Calculated properties

Q: What does optB86b-vdW give for monoclinic Ta2Te3 in C2/m?
A: The conventional cell volume (20 atoms) is 523.8 Å³.

Q: What does DFT (r2SCAN) give for Sr6Sb2O11 in P1?
A: The cell volume V is 588.2 Å³ and the number of formula units Z is 2.

Q: What does DFT (PBEsol) give for orthorhombic CuGaHf in Immm?
A: The unit cell volume (12 atoms) is 189.0 Å³.

Task: estimate the hybrid DFT (HSE06) result for In2Ga3P4As in Cm.
Answer: conventional cell volume 457.7 Å³ and number of atoms in the cell 20

Task: estimate the hybrid DFT (HSE06) result for Ga5AlN4P2 in P3m1.
Answer: volume of the conventional unit cell 166.8 Å³ and number of formula units Z 1

Task: estimate the DFT (PBEsol) result for tetragonal HfSiTa in P4/nmm.
Answer: unit-cell volume (Z = 2) 104.5 Å³

Task: estimate the r2SCAN+rVV10 result for hexagonal AlAs2GaSi2 in P63mc.
Answer: volume of the conventional unit cell 261.0 Å³ and number of formula units Z 2

Task: estimate the DFT (r2SCAN) result for tetragonal FeS4Zn3 in P-4m2.
Answer: cell volume 155.9 Å³ and number of atoms in the cell 8

Task: estimate the r2SCAN+rVV10 result for rhombohedral P2Sn2Sr in R-3m.
Answer: volume of the unit cell (hexagonal axes) 386.8 Å³ and number of formula units Z 3

Q: What does DFT (r2SCAN) give for orthorhombic La3Si4 in Immm?
A: The unit cell volume (14 atoms) is 335.7 Å³.

Task: estimate the DFT (LDA) result for monoclinic C2SiTa in Pm.
Answer: unit cell volume (20 atoms) 236.8 Å³

Q: What does r2SCAN+rVV10 give for rhombohedral InS in R-3m?
A: The conventional cell volume (hexagonal axes) is 317.4 Å³ and the number of atoms in the cell is 12.